DFT results

1. Be2Cu4SiGeSe8 [Imm2]: PBEsol volume of the conventional unit cell 629.5 Å³, number of formula units Z 2